{"formula": "SrTa₂O₆ (strontium metatantalate)", "sg": "P4/mmm", "xc": "r2SCAN", "Cv(50 K) [J/(mol K)]": 32.4, "Cv(100 K) [J/(mol K)]": 84.6, "Cv(200 K) [J/(mol K)]": 146.7, "Cv(298 K) [J/(mol K)]": 176.4, "Cv(600 K) [J/(mol K)]": 208.8, "Cv(1000 K) [J/(mol K)]": 218.7}
{"formula": "Sc5ZrZn4", "sg": "P4/mmm", "xc": "r2SCAN", "energy above the convex hull [meV/atom]": 18, "atomization energy per atom [eV/atom]": 3.49, "N(EF) [per eV per atom]": 0.86, "Sommerfeld parameter γ from the bare DOS at EF [mJ/(mol K²)]": 20.4, "density [g/cc]": 4.89}
{"formula": "Bi₂Te₂S", "sg": "R3m", "xc": "r2SCAN+rVV10", "Cv(50 K) [J/(mol K)]": 68.5, "Cv(100 K) [J/(mol K)]": 102.5, "Cv(200 K) [J/(mol K)]": 118.5, "Cv(298 K) [J/(mol K)]": 121.5, "Cv(600 K) [J/(mol K)]": 124.0, "Cv(1000 K) [J/(mol K)]": 124.5}
{"formula": "LaLuCu₂O₅", "sg": "Cm", "xc": "PBEsol+DMFT", "electronic heat capacity coefficient [mJ/(mol K²)]": 12.420}
{"formula": "BaMg₂PdAl", "sg": "P4/mmm", "xc": "r2SCAN", "energy above the convex hull [meV/atom]": 68, "atomization energy per atom [eV/atom]": 3.02, "N(EF) [per eV per atom]": 0.26, "Sommerfeld parameter γ from the bare DOS at EF [mJ/(mol K²)]": 3.10, "density [g/cc]": 4.12}
{"formula": "PrLuO3", "sg": "Pnma", "xc": "r2SCAN", "Cv(50 K) [J/(mol K)]": 23.5, "Cv(100 K) [J/(mol K)]": 52.0, "Cv(200 K) [J/(mol K)]": 87.0, "Cv(298 K) [J/(mol K)]": 103.5, "Cv(600 K) [J/(mol K)]": 118.5, "Cv(1000 K) [J/(mol K)]": 122.5}
{"formula": "CaBiCuS₃", "sg": "P2₁/m", "xc": "r2SCAN", "phonon entropy Sph(50 K) [J/(mol K)]": 28.8, "phonon entropy Sph(100 K) [J/(mol K)]": 79.8, "phonon entropy Sph(200 K) [J/(mol K)]": 161.4, "phonon entropy Sph(298 K) [J/(mol K)]": 216.6, "phonon entropy Sph(600 K) [J/(mol K)]": 318.0, "phonon entropy Sph(1000 K) [J/(mol K)]": 393.6}
{"formula": "SrNi₂F₆", "sg": "P3̄1m", "xc": "r2SCAN+U", "Cv(50 K) [J/(mol K)]": 38.7, "Cv(100 K) [J/(mol K)]": 94.5, "Cv(200 K) [J/(mol K)]": 164.7, "Cv(298 K) [J/(mol K)]": 192.6, "Cv(600 K) [J/(mol K)]": 216.0, "Cv(1000 K) [J/(mol K)]": 221.4}
{"formula": "SrIrGa₄", "sg": "Pmma", "xc": "r2SCAN", "energy above the convex hull [meV/atom]": 37, "atomization energy per atom [eV/atom]": 3.91, "N(EF) [per eV per atom]": 0.26, "Sommerfeld parameter γ from the bare DOS at EF [mJ/(mol K²)]": 3.66, "density [g/cc]": 7.93, "DFT+SOC formation energy [eV/atom]": -0.529}
{"formula": "Hf₃TiO₈", "sg": "P1̄", "xc": "r2SCAN", "phonon entropy Sph(50 K) [J/(mol K)]": 12, "phonon entropy Sph(100 K) [J/(mol K)]": 50, "phonon entropy Sph(200 K) [J/(mol K)]": 138, "phonon entropy Sph(298 K) [J/(mol K)]": 218, "phonon entropy Sph(600 K) [J/(mol K)]": 396, "phonon entropy Sph(1000 K) [J/(mol K)]": 541}
{"formula": "Sc₃RhPd₂", "sg": "P4/mmm", "xc": "r2SCAN", "energy above the convex hull [meV/atom]": 5, "atomization energy per atom [eV/atom]": 5.25, "N(EF) [per eV per atom]": 0.54, "Sommerfeld parameter γ from the bare DOS at EF [mJ/(mol K²)]": 7.68, "density [g/cc]": 7.16}
{"formula": "CrTiO₄", "sg": "P2₁/c", "xc": "r2SCAN+U", "energy above the convex hull [meV/atom]": 50, "N(EF) [per eV per atom]": 0.06, "Sommerfeld parameter γ from the bare DOS at EF [mJ/(mol K²)]": 0.84, "density [g/cc]": 4.55}